First-principles data

1. monoclinic HfTiSi2 (space group P21/m): MACE-MPA-0 (machine-learned potential) unit cell volume 128.1 Å³, number of formula units Z 2
2. Pb3HgSTe3 (space group R3m): LDA unit cell volume (hexagonal axes) 695.5 Å³, number of atoms in the cell 24
3. orthorhombic Ca4Ni6SO16 (space group Fmm2): PBE+U unit cell volume 1622 Å³, number of atoms in the cell 108
4. monoclinic TiTaCu2 (space group P2/m): r2SCAN unit cell volume (Z = 1) 58.72 Å³
5. orthorhombic FeGaB (space group Pmma): r2SCAN unit cell volume 65.52 Å³, number of atoms in the cell 6
6. hexagonal magnesium sulfide (MgS) (space group P63mc): BLYP+D3 unit cell volume 368.2 Å³, number of atoms in the cell 16, volume per atom 23.01 Å³
7. tetragonal CaPtAl (space group P4/nmm): OFR2 unit cell volume 123.7 Å³, number of atoms in the cell 6
8. δ-tungsten mononitride (space group P-6m2): r2SCAN unit cell volume (Z = 1) 20.49 Å³, volume per atom 10.24 Å³
9. hexagonal V64Si31C32Sb (space group P-6m2): PBEsol unit cell volume (Z = 1) 1417 Å³, volume per atom 11.07 Å³
10. rhombohedral C4F6 (space group R-3m): LDA unit cell volume (hexagonal axes, Z = 3) 344.1 Å³
11. orthorhombic Li2Zn2TlP3 (space group Imm2): r2SCAN unit cell volume (Z = 2) 294.1 Å³
12. open-framework silicon (Si24): r2SCAN unit cell volume 520.8 Å³, number of atoms in the cell 24, volume per atom 21.70 Å³
13. cubic AlB3P4 (space group P-43m): PET-OMat-S (machine-learned potential) unit cell volume 111.9 Å³, number of formula units Z 1
14. γ''-NbNi3: PBEsol unit cell volume 95.21 Å³, number of formula units Z 2
15. trigonal Ba2Sr2Nb2O9 (space group P-3): r2SCANh unit cell volume 483.9 Å³, number of formula units Z 2, volume per atom 16.13 Å³
16. tetragonal SrMgCl4 (space group I41/a): r2SCAN+rVV10 unit cell volume (24 atoms) 615.6 Å³, volume per atom 25.65 Å³
17. cubic TaFeCoSi (space group F-43m): PET-OMat-S (machine-learned potential) unit cell volume (Z = 4) 202.1 Å³
18. rhombohedral LiRuO3 (space group R3c): r2SCAN+rVV10 unit cell volume (hexagonal axes, 30 atoms) 285.6 Å³, volume per atom 9.520 Å³
19. monoclinic SnZrSSe3 (space group P21/m): PET-OMAD-S+D3(BJ) (machine-learned potential) unit cell volume (Z = 2) 272.7 Å³, volume per atom 22.73 Å³
20. monoclinic SrMg4O5 (space group P21/m): r2SCAN unit cell volume 462.8 Å³, number of formula units Z 4, volume per atom 11.57 Å³
21. tetragonal indium (In) (space group I4/mmm): r2SCAN unit cell volume 53.26 Å³, number of atoms in the cell 2
22. cubic Li3Au (space group Fm-3m): RPBE unit cell volume 257.4 Å³, number of atoms in the cell 16
23. tetragonal Gd3Mg (space group I4/mmm): r2SCAN unit cell volume (Z = 2) 251.8 Å³
24. Ti5Fe4Au (space group P4/mmm): PBEsol unit cell volume (10 atoms) 132.3 Å³